Calculations on orthorhombic Cu3Sc2 (space group Cmce, #64) with r2SCAN yield a PDOS(E_F) of scandium 3d orbitals per eV per atom of Sc of 1.38 and a PDOS(E_F) of copper 3d orbitals per eV per atom of Cu of 0.12.
Calculations on Zr5GeSb3 (space group P63/mcm) with r2SCAN yield a PDOS(E_F) of zirconium 4d orbitals per eV per atom of Zr of 0.72, a PDOS(E_F) of germanium 4s orbitals per eV per atom of Ge of 0.007, a PDOS(E_F) of germanium 4p orbitals per eV per atom of Ge of 0.14, a PDOS(E_F) of antimony 5s orbitals per eV per atom of Sb of 0.012 and a PDOS(E_F) of antimony 5p orbitals per eV per atom of Sb of 0.11.